First-principles data

compound  symmetry  method  remark  result
TaVGe  P-62m, No. 189  MACE-MPA-0 (machine-learned potential)  -  conventional cell volume 136.5 Å³; number of atoms in the cell 9
PdZr2H2  I4/mmm, No. 139  DFT (PBEsol)  -  unit cell volume 125.5 Å³; number of atoms in the cell 10
Al3Co  P6_3/mmc, No. 194  PET-OMat-S (machine-learned potential)  -  volume of the conventional unit cell (Z = 2) 113.2 Å³; volume per atom 14.15 Å³
Ga2Pd5Sr  Immm, No. 71  DFT (PBEsol)  -  unit cell volume (16 atoms) 278.9 Å³
PbAgNi2  I4/mmm, No. 139  DFT (PBEsol)  -  cell volume 118.7 Å³; number of formula units Z 2; volume per atom 14.84 Å³
RuTiTeO7  Pmn2_1, No. 31  r2SCAN+rVV10  -  unit cell volume (Z = 4) 502.4 Å³
rock-salt strontium oxide  -  PBE+D3(BJ)  -  volume of the conventional unit cell (8 atoms) 137.7 Å³
cubic cesium hexabromostannate  -  r2SCAN+rVV10  -  unit cell volume (Z = 4) 1252 Å³
cubic HfO2  Fm-3m  DFT (PBE)  -  unit cell volume 132.3 Å³; number of atoms in the cell 12
Sr5Se4Te  Immm, No. 71  DFT (PBEsol)  -  cell volume V 620.0 Å³; number of formula units Z 2
MoRu2  Fd-3m  DFT (PBE)  -  unit-cell volume 360.1 Å³; number of atoms in the cell 24
ZnPtRuTi  F-43m, No. 216  MACE-MPA-0 (machine-learned potential)  -  unit-cell volume 230.8 Å³; number of atoms in the cell 16
Cd3MgTeSe3  P1, No. 1  MACE-MPA-0 (machine-learned potential)  -  volume of the unit cell (8 atoms) 249.3 Å³
C4N4Te  P212121  r2SCAN+rVV10  -  cell volume V (Z = 4) 567.4 Å³
CuInSe2 (copper indium diselenide)  P6_3/mmc, No. 194  r2SCAN+D4  -  unit cell volume 208.4 Å³; number of atoms in the cell 8
CsCl-type CoHf  -  MS2  not the ground state  cell volume V (Z = 1) 31.11 Å³
ZnV2N  P6_3/mmc, No. 194  DFT (r2SCAN)  -  unit cell volume 92.11 Å³; number of atoms in the cell 8
C54 titanium disilicide  Fddd, No. 70  DFT (r2SCAN)  -  conventional cell volume (Z = 8) 335.3 Å³
SnPbCaSrO6  Pc, No. 7  r2SCAN+rVV10  -  unit cell volume 268.1 Å³; number of formula units Z 2; volume per atom 13.40 Å³
Au2CuZr6  Fmmm, No. 69  DFT (r2SCAN)  -  cell volume 742.3 Å³; number of formula units Z 4
Pd6AsS  P2_1/m, No. 11  hybrid DFT (HSE06)  -  conventional cell volume (Z = 2) 244.8 Å³; volume per atom 15.30 Å³
WNbTi2N2  P4mm, No. 99  PET-MAD-S 1.6 (machine-learned potential)  -  cell volume 73.96 Å³; number of formula units Z 1
HgMgO2  P3m1, No. 156  DFT (PBE)  -  volume of the conventional unit cell (4 atoms) 59.98 Å³
VS2 (vanadium disulfide)  P6_3/mmc, No. 194  rev-vdW-DF2  -  unit cell volume (12 atoms) 197.6 Å³
ZnHgMg2S4  Cm, No. 8  DFT (PBEsol)  -  conventional cell volume 356.8 Å³; number of formula units Z 2; volume per atom 22.30 Å³
Nb2BaO5  Pmma, No. 51  DFT (r2SCAN)  -  unit cell volume (Z = 2) 205.9 Å³
Be3Sb2P4  P1  r2SCAN+rVV10  -  unit cell volume 1193 Å³; number of atoms in the cell 63
TiTa6W5  P2/m  DFT (r2SCAN)  -  cell volume V 202.9 Å³; number of formula units Z 1
Ti2Ba17Cs2O20  P4mm, No. 99  r2SCAN+rVV10  -  unit-cell volume (Z = 1) 1024 Å³
KTe4  P21/c  r2SCAN+rVV10  -  cell volume 761.2 Å³; number of atoms in the cell 20
Ir2MnV  P4/mmm, No. 123  MACE-MPA-0 (machine-learned potential)  -  conventional cell volume 54.76 Å³; number of atoms in the cell 4
Cd5MgTe6  Cm, No. 8  r2SCAN+D3(BJ)-ATM  -  cell volume V 827.8 Å³; number of formula units Z 2